{"compound": "C24H32Cl2N8O2Pt", "space_group": "P-1", "method": "r2SCAN+rVV10", "cohesive energy Ec including the spin-orbit interaction [eV per atom]": 4.61}
{"compound": "lutetium tungstate (Lu2W3O12)", "space_group": "Pbcn, #60", "method": "DFT (r2SCAN)", "cohesive energy Ec including the spin-orbit interaction [eV per atom]": 6.66}